Computed values

r2SCAN+D3(BJ) predicts that Cs$_2$SnBrI$_3$ (Immm, no. 71) has a cell volume of 685.1 Å³ and a number of formula units Z of 2. DFT-r2SCAN gives Cd$_3$Sn$_2$SeTe$_4$ (Imm2, no. 44) a cell volume (20 atoms) of 573.4 Å³. DFT-PBEsol predicts that Li$_2$Cd$_2$BrCl$_5$ (P1, no. 1) has a cell volume of 217.8 Å³ and a number of formula units Z of 1. DFT-HSE06 gives Sr$_4$La$_2$AlInO$_2$ (I4/mmm, no. 139) a cell volume (20 atoms) of 540.8 Å³. r2SCAN+rVV10 gives BaMgSnAs$_2$ (Cmc2$_1$, no. 36) a cell volume of 598.4 Å³, a number of atoms in the cell of 20 and a volume per atom of 29.92 Å³. MACE-MPA-0 (machine-learned potential) gives InLiO (P4/mmm, no. 123) a cell volume of 40.77 Å³, a number of formula units Z of 1 and a volume per atom of 13.59 Å³. DFT-r2SCAN predicts that ZnRh$_2$O$_4$ (Fd$\bar{3}$m, no. 227) has a cell volume of 619.4 Å³ and a number of formula units Z of 8. DFT (LDA) gives AlB (R3m, no. 160) a cell volume (hexagonal axes, 12 atoms) of 130.9 Å³. DFT (LDA) predicts that Cu2CdGeTe4 (I-42m) has a cell volume (16 atoms) of 442.0 Å³. DFT-HSE06 predicts that KCaIrH$_6$ (F$\bar{4}$3m, no. 216) has a cell volume (36 atoms) of 429.0 Å³. r2SCAN+rVV10 predicts that C16H14BrNO4 (P21) has a cell volume (72 atoms) of 681.1 Å³. HSE06+D3 gives Hg$_2$Al(BC$_4$N$_4$)$_3$(CN)$_4$ (P3m1, no. 156) a cell volume (38 atoms) of 666.5 Å³. DFT-r2SCAN predicts that ErTi$_2$Ga$_4$ (I4/mmm, no. 139) has a cell volume of 244.3 Å³ and a number of formula units Z of 2. optPBE-vdW predicts that Ti$_3$PtB$_4$ (Pmmm, no. 47) has a cell volume (8 atoms) of 83.62 Å³ and a volume per atom of 10.45 Å³. SOGGA11 gives Rh2Al3 (P-3m1) a cell volume of 77.39 Å³ and a number of formula units Z of 1. SevenNet-0 (machine-learned potential) gives tetragonal CrB a cell volume of 134.0 Å³ and a number of atoms in the cell of 16. DFT (LDA) gives Pd$_3$In (Pm$\bar{3}$m, no. 221) a cell volume (Z = 1) of 61.03 Å³. DFT-HSE06 predicts that Cd$_2$AlBiO$_6$ (R3, no. 146) has a cell volume (hexagonal axes, 30 atoms) of 350.7 Å³ and a volume per atom of 11.69 Å³. MS2 predicts that antifluorite Mg$_2$Ge (Fm$\bar{3}$m, no. 225) has a cell volume (12 atoms) of 258.0 Å³. DFT-r2SCAN predicts that LiFeHf$_2$O$_6$ (R3, no. 146) has a cell volume (hexagonal axes) of 340.7 Å³, a number of formula units Z of 3 and a volume per atom of 11.36 Å³. optB88-vdW predicts that tarapacaite (K$_2$CrO$_4$) has a cell volume of 460.9 Å³ and a number of atoms in the cell of 28. DFT-PBE gives Li$_3$AuO (Pm$\bar{3}$m, no. 221) a cell volume of 62.39 Å³ and a number of atoms in the cell of 5. optB88-vdW gives 3R-NbS$_2$ a cell volume (hexagonal axes) of 178.7 Å³ and a number of atoms in the cell of 9. DFT-HSE06 predicts that Al2Ga2S5Se (C2) has a cell volume of 363.0 Å³ and a number of atoms in the cell of 20. r2SCAN+rVV10 gives Ge$_3$SiO$_8$ (Cmmm, no. 65) a cell volume of 212.6 Å³ and a number of formula units Z of 2. DFT-PBEsol gives KNaCdSnS$_4$ (I$\bar{4}$, no. 82) a cell volume (16 atoms) of 419.7 Å³ and a volume per atom of 26.23 Å³. DFT-r2SCAN predicts that Ba$_2$AlTaO$_6$ (P4/mmm, no. 123) has a cell volume of 128.7 Å³ and a number of atoms in the cell of 10. r2SCANh predicts that Sc$_3$AlO$_6$ (R3, no. 146) has a cell volume (hexagonal axes, Z = 3) of 321.6 Å³. PET-OMAD-S (machine-learned potential) gives In$_2$Ga$_3$P$_5$ (Imm2, no. 44) a cell volume of 442.1 Å³ and a number of formula units Z of 2. r2SCAN+rVV10 gives Zn$_5$SSe$_3$Te (R3m, no. 160) a cell volume (hexagonal axes) of 686.9 Å³ and a number of atoms in the cell of 30. DFT-PBEsol gives NbTiSi (P$\bar{6}$2m, no. 189) a cell volume (9 atoms) of 139.7 Å³ and a volume per atom of 15.53 Å³. DFT-PBE predicts that BaAl2HfO6 (P4/mmm) has a cell volume of 107.2 Å³ and a number of atoms in the cell of 10.